Pb4CdSnTe6 (P-3m1) by DFT-r2SCAN -> lowest optical phonon at the zone centre (negative if imaginary) 17.42 cm⁻¹
InGaAlVAs4 (Pm), uniaxially strained by +1.6% along [100] by DFT-PBEsol -> lowest optical phonon at the zone centre (negative if imaginary) 39.10 cm⁻¹
Rb3AuC4N4 (R3c), on the lattice of K3AuC4N4 by DFT-PBEsol -> lowest optical phonon at the zone centre (negative if imaginary) 30.07 cm⁻¹, mean electronic relative permittivity 2.849, long-wavelength refractive index (mean over directions) 1.688, birefringence (extraordinary less ordinary index) -0.015
L12 Pt3Ga (Pm-3m) by BEEF-vdW -> lowest optical phonon at the zone centre (negative if imaginary) 83.12 cm⁻¹
MgZnGa (F-43m) by GAM -> lowest optical phonon at the zone centre (negative if imaginary) 140.7 cm⁻¹
LaAuGa6 (P4/mmm), at 5 GPa by DFT-HSE06 -> lowest optical phonon at the zone centre (negative if imaginary) 45.79 cm⁻¹
Pd4CdO8 (R-3m) by SevenNet-l3i5 (machine-learned potential) -> lowest optical phonon at the zone centre (negative if imaginary) 32.59 cm⁻¹
LiK2BiCl6 (R3) by WC -> lowest optical phonon at the zone centre (negative if imaginary) 37.48 cm⁻¹